Computed values

At the r2SCAN, from the Fermi surface level, LaPdGe2 [#63] shows a mean plasma frequency of 4.26 eV. At the r2SCAN with HSE06 band edges level, Si on Ga's site in inverse spinel MgGa2O4 [Imma] (site 4e at 0 0.25 0.63, in the growth that favours it most) shows a formation energy with Fermi level in mid gap of -0.67 eV. According to r2SCAN+rVV10, K4BeP2 [#166] has a bulk modulus of 20 GPa. At the HSE06 + SOC level, holes in NaAlSi3O8 [P-1] (remark: The holes are so heavy that they may hop rather than move in bands, which the calculation assumes) shows a Seebeck coefficient at 900 K (doping 1e+18 per cm³) of 812 μV/K, a Seebeck coefficient at 900 K (doping 1e+19 per cm³) of 614 μV/K, a Seebeck coefficient at 900 K (doping 1e+20 per cm³) of 415 μV/K and a Seebeck coefficient at 900 K (doping 1e+21 per cm³) of 215 μV/K.